{"formula": "AlGeP", "sg": "P3m1", "case": "As on P's site, site 1c at 2/3 1/3 0.41, in the growth that favours it most", "xc": "r2SCAN with HSE06 band edges", "formation energy with Fermi level at valence band top (charge 0) [eV]": 0.15}
{"formula": "YAsO3", "sg": "P21/m", "xc": "r2SCAN meta-GGA", "volume [Å³/atom]": 12.6}
{"formula": "Rb2TiF8", "sg": "C2/m, No. 12", "xc": "r2SCAN meta-GGA", "mean electron mass [m_e]": 44.00}
{"formula": "Hf3Sn", "sg": "I4/mmm", "case": "119Sn Mössbauer spectrum", "xc": "r2SCAN meta-GGA", "isomer shift against CaSnO3 or SnO2 (Sn) [mm/s]": 1.42, "quadrupole splitting (Sn) [mm/s]": -0.14, "field gradient Vzz (Sn) [×10²¹ V/m²]": 1.69, "field gradient's asymmetry (Sn)": 0.00}